formula	space group	functional	result
rubidium copper molybdenum chloride RbCuMoCl6	C2	r2SCAN+U+rVV10	electrons per atom (filled shells, Rb 4p) 6.0; band centre from the valence band top (filled shells, Rb 4p) -9.41 eV; electrons per atom (filled shells, Cu 3d) 9.4; band centre from the valence band top (filled shells, Cu 3d) -2.20 eV; electrons per atom (filled shells, Mo 4d) 4.5; band centre from the valence band top (filled shells, Mo 4d) -2.66 eV
Mg2Ag5Al3	C2/m	r²SCAN	electrons per atom (filled shells, Ag 4d) 9.8; band centre from the Fermi level (filled shells, Ag 4d) -5.63 eV; electrons per atom (filled shells, Al 3p) 2.8; band centre from the Fermi level (filled shells, Al 3p) -3.41 eV
magnesium cobalt sulfide MgCo2S4	Fd-3m	r²SCAN	electrons per atom (filled shells, Co 3d) 7.6; band centre from the valence band top (filled shells, Co 3d) -1.42 eV; electrons per atom (filled shells, S 3p) 4.8; band centre from the valence band top (filled shells, S 3p) -3.27 eV
Te2I	Pnma	r2SCAN+rVV10	electrons per atom (filled shells, Te 5s) 1.9; band centre from the valence band top (filled shells, Te 5s) -11.36 eV; electrons per atom (filled shells, Te 5p) 3.9; band centre from the valence band top (filled shells, Te 5p) -3.15 eV; electrons per atom (filled shells, I 5p) 5.3; band centre from the valence band top (filled shells, I 5p) -2.23 eV
BiCuOTe	P4/nmm	r²SCAN	electrons per atom (filled shells, Bi 6s) 1.8; band centre from the valence band top (filled shells, Bi 6s) -10.91 eV; electrons per atom (filled shells, Bi 6p) 1.6; band centre from the valence band top (filled shells, Bi 6p) -5.31 eV; electrons per atom (filled shells, Cu 3d) 9.8; band centre from the valence band top (filled shells, Cu 3d) -2.58 eV
La2Pt9In	Cmmm	r²SCAN	electrons per atom (filled shells, In 5s) 1.2; band centre from the Fermi level (filled shells, In 5s) -6.77 eV; electrons per atom (filled shells, In 5p) 2.2; band centre from the Fermi level (filled shells, In 5p) -3.97 eV
Ni-Au-Ga compound NiAu5Ga4	C2/m	r²SCAN	electrons per atom (filled shells, Ni 3d) 8.9; band centre from the Fermi level (filled shells, Ni 3d) -2.19 eV; electrons per atom (filled shells, Au 5d) 9.6; band centre from the Fermi level (filled shells, Au 5d) -4.80 eV; electrons per atom (filled shells, Ga 4s) 1.3; band centre from the Fermi level (filled shells, Ga 4s) -6.50 eV
Hf5C4O	C2/m	r²SCAN	electrons per atom (filled shells, Hf 5d) 2.6; band centre from the Fermi level (filled shells, Hf 5d) -4.32 eV; electrons per atom (filled shells, C 2p) 3.4; band centre from the Fermi level (filled shells, C 2p) -3.64 eV; electrons per atom (filled shells, O 2p) 4.9; band centre from the Fermi level (filled shells, O 2p) -6.85 eV